Simulation summary

1. monoclinic BiTeSe (C2/m, No. 12), electrons: r2SCAN+SOC (remark: The undoped crystal's own electrons and holes change the coefficient by 10 μV/K or more up to 10¹⁹ per cm³ at 300 K, up to 10²⁰ at 600 K and up to 10²⁰ at 900 K, and the second set's often at heavier doping and lower temperature too. Those values, of which some even have their sign reversed, hang on the gap, and on giving electrons and holes the same relaxation time. r2SCAN usually makes a gap too narrow. HSE06 gives these bands a gap of 0.04 eV) Seebeck coefficient at 900 K and a carrier concentration of 1e+18 cm⁻³ -7 μV K⁻¹, Seebeck coefficient at 900 K and a carrier concentration of 1e+19 cm⁻³ -22 μV K⁻¹, Seebeck coefficient at 900 K and a carrier concentration of 1e+20 cm⁻³ -124 μV K⁻¹, Seebeck coefficient at 900 K and a carrier concentration of 1e+21 cm⁻³ -61 μV K⁻¹
2. monoclinic C2H10N2O6P2Zn2 (P2_1/c, No. 14), point defect F(O), site 4e at 0.43 0.73 0.2: r2SCAN+rVV10 with HSE06 band edges no-phonon line energy for hole trapping by the defect in charge state -1 3.85 eV, dFC (hole capture, initial charge state -1) 1.44 eV, mean phonon energy of the q → q + 1 hole-capture transition with q = -1 77 meV, classical nonradiative hole-trapping barrier (defect charge -1 before capture) 1.00 eV, vertical emission energy for radiative hole capture by the -1 state 2.40 eV, emission FWHM at 300 K for hole capture in charge state -1 0.82 eV
3. tetragonal La2NiPt3Ga4 (P-4m2, No. 115): r2SCAN absolute value of the nuclear quadrupole coupling constant of nickel 8.63 MHz, highest zero-field quadrupole resonance frequency of the Ni nuclei 4.32 MHz
4. monoclinic Pr5Fe2O12 (C2/m, No. 12): HSE06 (remark: 4f levels left out) calculated spin-resolved band gap (one channel) 2.74 eV
5. tetragonal YbCu2Si2 (I4/mmm, No. 139), (100) slab, 7.8 Å film: PBEsol workfunction 4.16 eV
6. orthorhombic Sc2HfO5 (Cmcm, No. 63): HSE06+BSE binding energy of the first direct exciton 0.896 eV, E_opt (first bright exciton) 5.803 eV, refractive index at 589 nm including excitonic effects 2.028
7. triclinic samarium borate: r2SCAN shear modulus μ 46.3 GPa, modulus of elasticity 118 GPa, lateral contraction ratio ν 0.27, density ρ 5.91 g/cc, bulk modulus 40.9 GPa, A^U 8.5
8. TiI2Cl (Amm2): r2SCAN+U+rVV10 volume per atom 34.1 A^3/atom
9. Y3BiO7 (Cmcm): GW (G0W0 from r2SCAN) calculated min. direct gap 3.55 eV, QP weight at the VBM 0.75, CBM quasiparticle weight Z 0.80, calculated band gap with SOC 3.38 eV, calculated minimum direct band gap with spin-orbit coupling 3.59 eV
10. triclinic NaLiLa2Ti4O12 (P1, No. 1): r2SCAN conduction-band effective mass 5° off the bc-plane normal 0.67 m_e, effective mass of electrons at an angle of 5° to the crystallographic b axis 0.68 m_e
11. monoclinic MgNbO3F (C2/m, No. 12): r2SCAN non-SOC r2SCAN band gap 4.89 eV
12. tetragonal Cd3ZnSe4 (I-42m, No. 121): LDA heat of formation -0.56 eV atom⁻¹
13. tetragonal Hf2RuPdBi2 (I-42d, No. 122): r2SCAN in-plane electron effective mass m*ab 0.18 m_e, electron effective mass along the c axis 0.17 m_e
14. D023 MnPd3 (I4/mmm, No. 139): r2SCAN+DMFT at 600 K with a fixed double counting magnetic-ion contribution to the states at the poorer edge of the DMFT gap (0 if there is no gap or a wide band sets it) 0.00 %, average long-lived magnetic moment of the Mn atoms from DMFT 4.13 Bohr magnetons
15. orthorhombic Sr4Hg3Ga (Pmm2, No. 25): PBEsol bulk modulus B 29 GPa
16. tetragonal LaMgIrSi2 (I-4m2, No. 119): r2SCAN absolute value of the nuclear quadrupole coupling constant of magnesium 1.49 MHz, highest zero-field quadrupole resonance frequency of the Mg nuclei 0.446 MHz, principal EFG component Vzz at the Si site -2.15 ×10²¹ V/m²
17. rhombohedral Ca3Cu7ZnAg (R-3m, No. 166): r2SCAN+rVV10 calculated band gap 0.00 eV
18. orthorhombic La2InBi5 (Cmmm, No. 65), (010) slab, La termination above 2 Bi and, on the other side, InBi3 termination above La: r2SCAN+rVV10 average surface formation energy 0.66 J/m², mean direction-averaged surface stress (tensile positive) 1.3 N/m
19. tetragonal CsLiZnTe2 (I-4m2, No. 119): WC conduction-band effective mass 0.18 m_e
20. tetragonal TaW (P4/nmm, No. 129), (100) slab, TaW termination above TaW: r2SCAN half the trace of the surface stress tensor (tensile positive) 2.6 N/m
21. orthorhombic FeC4O4 (Ibam, No. 72), on the lattice of RuC4O4: DD-RSH-CAM+SOC calculated direct band gap 5.053 eV
22. rhombohedral Ti2Co2Sn (R-3m, No. 166): r2SCAN m(Ti) -0.54 Bohr magnetons, m(Co) 1.38 Bohr magnetons, m(Sn) 0.03 Bohr magnetons
23. Zr2TaVGe2 (Immm): PBEsol lowest ω_opt(Γ) (< 0 if imaginary) 119.9 cm-1
24. tetragonal Zn2AsI (I-42d, No. 122): HSE06 heat of formation -0.44 eV atom⁻¹
25. monoclinic K4AuHCl2 (P2/m, No. 10): r2SCAN+rVV10 volume per atom 30.4 A^3/atom
26. hexagonal aluminum monoselenide (P6_3/mmc, No. 194): HSE06+SOC relaxation-time-normalized electrical conductivity of the undoped crystal at 900 K 0.00018 ×10¹⁸ per Ω m s
27. orthorhombic Zr2NiAl5 (Pbam, No. 55): r2SCAN mean Bader atomic volume of zirconium 15.8 Å³, mean Bader atomic volume of nickel 18.3 Å³, mean Bader atomic volume of aluminum 16.2 Å³
28. KEr2Cu3Se5 (Cmcm): r2SCAN elastic modulus c11 116 GPa, elastic modulus c12 40.4 GPa, elastic modulus c13 16.6 GPa, elastic modulus c22 84.9 GPa, elastic modulus c23 24.7 GPa, elastic modulus c33 103 GPa
29. orthorhombic Mo2AsP (Imm2, No. 44): r2SCAN Fermi-level density of states 0.64 per eV per atom
30. hexagonal Ac3AlVS7 (P6_3, No. 173): r2SCAN absolute local spin moment on V including SOC 2.30 Bohr magnetons
31. NH4N5 (Pcca): r2SCAN+rVV10 bulk/shear modulus ratio 3.04, P-wave velocity VP 4.61 km s⁻¹, shear-wave speed cs 2.21 km s⁻¹, average sound speed v_avg 2.48 km s⁻¹, θ_Debye 355 K, glass limit of κ_lat 1.2 W/mK
32. monoclinic Sc6SiP2Te3 (C2/m, No. 12): r2SCAN minimum scandium–phosphorus bond distance d_min 2.64 angstrom, minimum scandium–silicon bond distance d_min 2.68 angstrom, minimum scandium–tellurium bond distance d_min 2.96 angstrom